Cd3SSeTe (P3m1) / Stillinger-Weber (force field) / volume of the unit cell 171.8 Å³ / number of atoms in the cell 6
SrZnF4 (C2/c) / HSE06 / unit-cell volume 340.3 Å³ / number of formula units Z 4 / volume per atom 14.18 Å³
CsKSnI (I-42m) / r²SCAN+rVV10 / conventional cell volume (32 atoms) 1706 Å³
lutetium hafnate (Cmmm) / HSE06 / cell volume V (Z = 2) 276.8 Å³
InGa<sub>3</sub>PSbAs<sub>2</sub> (Pmm2) / LDA / conventional cell volume (8 atoms) 192.7 Å³
LiSr<sub>2</sub>Cu<sub>3</sub>Se<sub>4</sub> (Pm) / r²SCAN+rVV10 / unit cell volume 210.7 Å³ / number of formula units Z 1
Y2Cu2S (P-6m2) / HSE06 / cell volume (Z = 1) 103.1 Å³ / volume per atom 20.62 Å³
Sr<sub>2</sub>ZrTiO<sub>6</sub> (P4/mcc) / SevenNet-0 (machine-learned potential) / unit cell volume 267.0 Å³ / number of atoms in the cell 20
KNaTeBr<sub>2</sub>Cl<sub>4</sub> (C2) / PBEsol / cell volume V 587.1 Å³ / number of atoms in the cell 18 / volume per atom 32.62 Å³
Sr(PF<sub>6</sub>)Cl (P4/nmm) / r2SCAN / unit cell volume (Z = 2) 262.8 Å³ / volume per atom 14.60 Å³
ordered PbSe<sub>0.75</sub>S<sub>0.25</sub> (Pm-3m) / r2SCAN / unit cell volume 228.9 Å³ / number of atoms in the cell 8
Li<sub>2</sub>YScI<sub>8</sub> (C2/m) / r²SCAN+D3(BJ) / cell volume 860.4 Å³ / number of formula units Z 2
BaCa<sub>3</sub>Pt<sub>6</sub>Cu<sub>2</sub> (R3m) / r²SCAN+rVV10 / unit cell volume (hexagonal axes) 665.1 Å³ / number of formula units Z 3
GST124 (R-3m) / HSE06+D3 / unit cell volume (hexagonal axes, Z = 3) 607.3 Å³ / volume per atom 28.92 Å³
Hf<sub>2</sub>Ga<sub>2</sub>C (R-3m) / HSE06 / cell volume V (hexagonal axes) 262.0 Å³ / number of atoms in the cell 15
ordered Cs<sub>0.75</sub>Rb<sub>1.25</sub>Te (Pm) / PBEsol / unit cell volume 566.3 Å³ / number of atoms in the cell 12
KCuSe (Cmcm) / PET-OMat-S (machine-learned potential) / volume of the conventional unit cell (12 atoms) 346.6 Å³ / volume per atom 28.88 Å³
D019 Ni<sub>3</sub>In / PET-OMat-S (machine-learned potential) / cell volume V (8 atoms) 104.1 Å³
TiB (Pnma) / HSE06 / unit cell volume 83.58 Å³ / number of formula units Z 4
yttrium tantalate (P2<sub>1</sub>/c) / SevenNet-0 (machine-learned potential) / unit cell volume 308.0 Å³ / number of formula units Z 4
CsVI<sub>3</sub> (P6<sub>3</sub>/mmc) / HSE06 (remark: not the ground state) / unit cell volume (Z = 2) 415.5 Å³
CuGeTeO<sub>6</sub> (C2) / r2SCAN / volume of the conventional unit cell (Z = 2) 194.2 Å³
Pt<sub>3</sub>FeNi<sub>4</sub> (Pmm2) / PBEsol / unit cell volume (Z = 1) 99.77 Å³
Ir<sub>5</sub>In (P-62m) / revTPSS / volume of the unit cell 90.11 Å³ / number of formula units Z 1
ordered Hf<sub>0.5</sub>Ti<sub>0.5</sub>C (P4/mmm) / PBEsol / volume of the conventional unit cell 44.58 Å³ / number of atoms in the cell 4
Li2MgSc4Si8O24 (C2/m) / r2SCAN / conventional cell volume 918.1 Å³ / number of atoms in the cell 78
Si<sub>2</sub>GeSn (Fmm2) / PBE / cell volume 421.3 Å³ / number of formula units Z 4
KScH<sub>2</sub>As<sub>2</sub>O<sub>8</sub> (C2/c) / r²SCAN+rVV10 / unit cell volume 754.3 Å³ / number of formula units Z 4
Sb<sub>2</sub>CrO<sub>2</sub>Te<sub>3</sub> (I4/mmm) / PBEsol / unit cell volume (Z = 2) 330.1 Å³
Cu2Ga2Se3Te (C2) / PET-MAD-S 1.6+D3(BJ) (machine-learned potential) / volume of the unit cell 364.3 Å³ / number of formula units Z 2 / volume per atom 22.77 Å³
ordered Cd<sub>0.75</sub>Zn<sub>0.25</sub>F<sub>2</sub> (Cmmm) / SevenNet-l3i5 (machine-learned potential) / conventional cell volume 360.6 Å³ / number of atoms in the cell 24
Pd3Al (Cmmm) / PET-OMat-S (machine-learned potential) / unit cell volume 119.3 Å³ / number of formula units Z 2 / volume per atom 14.91 Å³